When tungsten molybdenum nitride (WMoN₂) (P-6m2, hexagonal) is calculated with PET-OMAD-S (machine-learned potential), the unit-cell volume is 158.9 Å³ and the number of atoms in the cell is 16.
We ran PET-OMat-S (machine-learned potential) on CrTiS4 (Cmmm) and found that its unit cell volume is 223.5 Å³ and its number of atoms in the cell is 12.
We ran PET-MAD-S 1.6 (machine-learned potential) on CsBiSeTe (R3m, rhombohedral) and found that its volume of the unit cell (hexagonal axes, Z = 3) is 453.6 Å³.
We ran DFT (LDA) on rubidium copper sulfide (RbCu₄S₃) (P4/mmm, tetragonal) and found that its conventional cell volume is 132.4 Å³ and its number of formula units Z is 1.
We ran vdW-DF2 on Cu₂GeSe₃ (copper germanium selenide) (Cmc2₁, orthorhombic) and found that its unit-cell volume is 597.7 Å³ and its number of formula units Z is 4.
We ran r2SCAN+rVV10 on potassium scandium uranium telluride (K₃Sc₂UTe₆) (C2/m, monoclinic) and found that its volume of the conventional unit cell is 808.6 Å³, its number of atoms in the cell is 24 and its volume per atom is 33.69 Å³.
When Pb₃GeS₃Se (R3m, rhombohedral) is calculated with hybrid DFT (HSE06), the cell volume (hexagonal axes, Z = 3) is 614.6 Å³.
When Fe₂Co₃PtNi₂ intermetallic (Pmmm, orthorhombic) is calculated with EAM (force field), the cell volume (Z = 1) is 91.51 Å³ and the volume per atom is 11.44 Å³.
When GaAs (gallium arsenide) is calculated with PBEsol+D3(BJ), the conventional cell volume (Z = 4) is 176.3 Å³.
We ran HSEsol on LuP₂O₂N₃ (P2₁/c, monoclinic) and found that its unit-cell volume is 349.1 Å³, its number of formula units Z is 4 and its volume per atom is 10.91 Å³.
We ran rigid-ion Morse (force field) on BaO (P63/mmc) and found that its cell volume (4 atoms) is 103.5 Å³ and its volume per atom is 25.87 Å³.
When copper gallium aluminum selenide (Cu₂GaAlSe₄) (I-42m, tetragonal) is calculated with DFT (r2SCAN), the volume of the unit cell is 346.9 Å³ and the number of atoms in the cell is 16.
When lead germanide (PbGe) (F-43m, cubic) is calculated with AM05, the cell volume is 257.9 Å³ and the number of formula units Z is 4.
When Ca₇Mg₅Te₄O₂₄ (P-4, tetragonal) is calculated with DFT (r2SCAN), the unit cell volume (40 atoms) is 462.0 Å³ and the volume per atom is 11.55 Å³.
We ran PBEsol+D3(BJ) on sodium indium selenide (NaInSe₂) (R-3m, rhombohedral) and found that its volume of the conventional unit cell (hexagonal axes) is 270.4 Å³, its number of formula units Z is 3 and its volume per atom is 22.53 Å³.
We ran DFT (LDA) on tetragonal lead titanate (P4mm, tetragonal) and found that its conventional cell volume is 60.59 Å³, its number of atoms in the cell is 5 and its volume per atom is 12.12 Å³.